DFT results

* AlScCO in P63mc: DFT (r2SCAN) mean sound velocity (Debye average) 6.61 km s⁻¹, fastest elastic wave speed in any crystal direction 10.23 km s⁻¹, minimum sound velocity over all directions 5.70 km s⁻¹, acoustic impedance Z (polycrystal) 35.7 MRayl, κ_min (Cahill, 300 K) 1.56 W/(m K)